[the study of a defect (r2SCAN, against HSE06's band edges)] BaSr2O3 (space group P-3m1), O_i: defect formation energy at mid-gap under the most favorable growth conditions = 1.25 eV, formation energy of the interstitial with the Fermi level at midgap, referenced to the pure element = 0.15 eV
[the study of a defect (r2SCAN+rVV10, against HSE06's band edges, with one trapped carrier's self-interaction removed)] beta-GeS2 (space group P2_1/c), In_Ge: defect formation energy at mid-gap under the most favorable growth conditions = 0.78 eV
[the study of a defect (r2SCAN+rVV10, against HSE06's band edges)] half-Heusler ZrPtPb, H_i: defect formation energy at mid-gap under the most favorable growth conditions = 1.54 eV
[the study of a defect (r2SCAN, against HSE06's band edges, with one trapped carrier's self-interaction removed)] LaYO2(O2) (space group Cm), Cd_Y: defect formation energy at mid-gap under the most favorable growth conditions = -0.25 eV